crystal & space group & functional & interband ε$_2$ averaged over 800–2500 nm \\
\hline
Y$_2$CuAu$_3$Ge$_4$ & P$\bar{4}$m2, tetragonal & r2SCAN & 31 \\